DFT results

[r2SCAN] HfAg2SrF8 [Pmmm, orthorhombic]: Hf–F nearest-neighbor distance = 2.05 Å, Sr–F nearest-neighbor distance = 2.40 Å, Ag–F nearest-neighbor distance = 2.41 Å
[r2SCAN+U] CrMoF6 [R-3], at 600 K: wavenumber below which modes carry 50% of the heat in a polycrystal with 100 nm grains = 74 cm-1, wavenumber below which modes carry 90% of the heat in a polycrystal with 100 nm grains = 247 cm-1
[r2SCAN with spin–orbit coupling] Sn2SeS3 [Pm, monoclinic], free holes (remark: The undoped crystal's own electrons and holes change the coefficient by 10 μV/K or more up to 10¹⁸ per cm³ at 900 K, and the second set's often at heavier doping and lower temperature too. Those values hang on the gap, and on giving electrons and holes the same relaxation time. r2SCAN usually makes a gap too narrow. HSE06 gives these bands a gap of 1.75 eV): maximum S²σ/τ at room temperature = 9.9 ×10¹⁰ W/(m K² s), maximum S²σ/τ at 600 K = 26 ×10¹⁰ W/(m K² s), maximum S²σ/τ at 900 K = 46 ×10¹⁰ W/(m K² s)
[r2SCAN+rVV10] Pd2PTe2 [P6_3/mmc, hexagonal]: interband contribution to ε2 at 0.5 eV = 133, interband contribution to ε2 at 0.75 eV = 91, interband contribution to ε2 at 1 eV = 52, interband contribution to ε2 at 1.25 eV = 32, interband contribution to ε2 at 1.5 eV = 20, interband contribution to ε2 at 2 eV = 20
[r2SCAN] ZnV4C2As [P-6m2, hexagonal]: intensity reflection coefficient at 450 nm = 53 %, intensity reflection coefficient at 550 nm = 55 %, intensity reflection coefficient at 633 nm = 55 %, intensity reflection coefficient at 650 nm = 56 %
[r2SCAN] Rb2CrO4 [Pnma]: energy above the ground-state hull = 0.0 meV atom⁻¹, crystal binding energy relative to isolated atoms = 4.48 eV/atom, ρ = 3.68 g cm⁻³; vs experimental value: density 3.518 g/cm³ (298 K)
[r2SCAN] TiAl on BAs(110): specific interfacial energy = 0.742 J m-2
[HSE06] C14H10MnN6Ni [C2/m, monoclinic]: theoretical lowest direct bandgap = 3.49 eV